crystal; space group; case; theory; remark; result
cubic pyrochlore Ca2Nb2O7; -; conduction electrons; r2SCAN with spin–orbit coupling; -; "Seebeck coefficient at 900 K (doping 1e+18 per cm³) -720 μV/K; Seebeck coefficient at 900 K (doping 1e+19 per cm³) -522 μV/K; Seebeck coefficient at 900 K (doping 1e+20 per cm³) -328 μV/K; Seebeck coefficient at 900 K (doping 1e+21 per cm³) -164 μV/K"
MgBeSn2As4; I-4; electrons; r2SCAN with spin–orbit coupling; The undoped crystal's own electrons and holes change the coefficient by 10 μV/K or more up to 10¹⁸ per cm³ at 900 K, and the second set's often at heavier doping and lower temperature too. Those values hang on the gap, and on giving electrons and holes the same relaxation time. r2SCAN usually makes a gap too narrow. HSE06 gives these bands a gap of 1.20 eV; "Seebeck coefficient at 900 K (doping 1e+18 per cm³) -507 μV/K; Seebeck coefficient at 900 K (doping 1e+19 per cm³) -364 μV/K; Seebeck coefficient at 900 K (doping 1e+20 per cm³) -193 μV/K; Seebeck coefficient at 900 K (doping 1e+21 per cm³) -103 μV/K"
LiCuO; I4/mmm; p-type conduction; r2SCAN with spin–orbit coupling; The undoped crystal's own electrons and holes change the coefficient by 10 μV/K or more up to 10¹⁸ per cm³ at 900 K, and the second set's often at heavier doping and lower temperature too. Those values hang on the gap, and on giving electrons and holes the same relaxation time. r2SCAN usually makes a gap too narrow. HSE06 gives these bands a gap of 2.29 eV; "Seebeck coefficient at 900 K (doping 1e+18 per cm³) 785 μV/K; Seebeck coefficient at 900 K (doping 1e+19 per cm³) 599 μV/K; Seebeck coefficient at 900 K (doping 1e+20 per cm³) 402 μV/K; Seebeck coefficient at 900 K (doping 1e+21 per cm³) 216 μV/K"
Ba3Sb2O; Pbam; holes; r2SCAN with spin–orbit coupling; The undoped crystal's own electrons and holes change the coefficient by 10 μV/K or more up to 10¹⁸ per cm³ at 600 K and up to 10¹⁹ at 900 K, and the second set's often at heavier doping and lower temperature too. Those values, of which some even have their sign reversed, hang on the gap, and on giving electrons and holes the same relaxation time. r2SCAN usually makes a gap too narrow. HSE06 gives these bands a gap of 0.90 eV; "Seebeck coefficient at 900 K (doping 1e+19 per cm³) 231 μV/K; Seebeck coefficient at 900 K (doping 1e+20 per cm³) 296 μV/K; Seebeck coefficient at 900 K (doping 1e+21 per cm³) 122 μV/K"
ZrTi2O6; Cm; electrons; HSE06 with spin–orbit coupling; -; "Seebeck coefficient at 900 K (doping 1e+18 per cm³) -760 μV/K; Seebeck coefficient at 900 K (doping 1e+19 per cm³) -562 μV/K; Seebeck coefficient at 900 K (doping 1e+20 per cm³) -364 μV/K; Seebeck coefficient at 900 K (doping 1e+21 per cm³) -170 μV/K"
LaNb7O19; P321; conduction electrons; HSE06 with spin–orbit coupling; -; "Seebeck coefficient at 900 K (doping 1e+18 per cm³) -709 μV/K; Seebeck coefficient at 900 K (doping 1e+19 per cm³) -510 μV/K; Seebeck coefficient at 900 K (doping 1e+20 per cm³) -311 μV/K; Seebeck coefficient at 900 K (doping 1e+21 per cm³) -111 μV/K"
Pt2NiGe; Fmmm; p-type conduction; HSE06 with spin–orbit coupling; -; "Seebeck coefficient at 900 K (doping 1e+18 per cm³) 22 μV/K; Seebeck coefficient at 900 K (doping 1e+19 per cm³) 22 μV/K; Seebeck coefficient at 900 K (doping 1e+20 per cm³) 26 μV/K; Seebeck coefficient at 900 K (doping 1e+21 per cm³) 52 μV/K"
SrAl4Sb2O12; I4/m; p-type conduction; HSE06 with spin–orbit coupling; -; "Seebeck coefficient at 900 K (doping 1e+18 per cm³) 700 μV/K; Seebeck coefficient at 900 K (doping 1e+19 per cm³) 502 μV/K; Seebeck coefficient at 900 K (doping 1e+20 per cm³) 305 μV/K; Seebeck coefficient at 900 K (doping 1e+21 per cm³) 122 μV/K"
As2Se3; R-3m; conduction electrons; r2SCAN with spin–orbit coupling; The undoped crystal's own electrons and holes change the coefficient by 10 μV/K or more up to 10¹⁸ per cm³ at 600 K and up to 10¹⁹ at 900 K, and the second set's often at heavier doping and lower temperature too. Those values hang on the gap, and on giving electrons and holes the same relaxation time. r2SCAN usually makes a gap too narrow. HSE06 gives these bands a gap of 0.74 eV; "Seebeck coefficient at 900 K (doping 1e+18 per cm³) -125 μV/K; Seebeck coefficient at 900 K (doping 1e+19 per cm³) -313 μV/K; Seebeck coefficient at 900 K (doping 1e+20 per cm³) -236 μV/K; Seebeck coefficient at 900 K (doping 1e+21 per cm³) -122 μV/K"
chalcopyrite AgGaTe2; -; p-type conduction; r2SCAN with spin–orbit coupling; The undoped crystal's own electrons and holes change the coefficient by 10 μV/K or more up to 10¹⁸ per cm³ at 900 K, and the second set's often at heavier doping and lower temperature too. Those values hang on the gap, and on giving electrons and holes the same relaxation time. r2SCAN usually makes a gap too narrow. HSE06 gives these bands a gap of 1.05 eV; "Seebeck coefficient at 900 K (doping 1e+18 per cm³) 329 μV/K; Seebeck coefficient at 900 K (doping 1e+19 per cm³) 397 μV/K; Seebeck coefficient at 900 K (doping 1e+20 per cm³) 221 μV/K; Seebeck coefficient at 900 K (doping 1e+21 per cm³) 88 μV/K"
CuHg2AlS4; I-4; p-type conduction; r2SCAN with spin–orbit coupling; The undoped crystal's own electrons and holes change the coefficient by 10 μV/K or more up to 10¹⁹ per cm³ at 600 K and up to 10²⁰ at 900 K, and the second set's often at heavier doping and lower temperature too. Those values, of which some even have their sign reversed, hang on the gap, and on giving electrons and holes the same relaxation time. r2SCAN usually makes a gap too narrow. HSE06 gives these bands a gap of 1.33 eV; "Seebeck coefficient at 900 K (doping 1e+18 per cm³) -201 μV/K; Seebeck coefficient at 900 K (doping 1e+19 per cm³) 81 μV/K; Seebeck coefficient at 900 K (doping 1e+20 per cm³) 384 μV/K; Seebeck coefficient at 900 K (doping 1e+21 per cm³) 206 μV/K"
K2PdP2; Cmcm; holes; HSE06 with spin–orbit coupling; -; "Seebeck coefficient at 900 K (doping 1e+18 per cm³) 769 μV/K; Seebeck coefficient at 900 K (doping 1e+19 per cm³) 571 μV/K; Seebeck coefficient at 900 K (doping 1e+20 per cm³) 372 μV/K; Seebeck coefficient at 900 K (doping 1e+21 per cm³) 174 μV/K"